Hf2TiGa in P4/mmm, tetragonal was studied in DFT (r2SCAN), where its R(450 nm) equals 52 %, its R(550 nm) equals 60 %, its R(633 nm) equals 63 % and its R(650 nm) equals 63 %.